Computed values

Formula & Space group & Method & Differential Raman cross section per unit volume of the strongest line [×10⁻⁹ per cm per sr] & Raman efficiency (total) [×10⁻⁹ per cm per sr] \\
\hline
B2 ScIr & Pm-3m & r²SCAN & 0 & 0 \\